Computed values

r2SCAN+rVV10 predicts that F-43m YPtSb(110) on I-42d CuInSe2(110) has a work of separation per unit area of 1.19 J m⁻², a minimum distance across the interface d$_{min}$ of 2.56 Å and an interfacial dipole shift of -0.971 eV.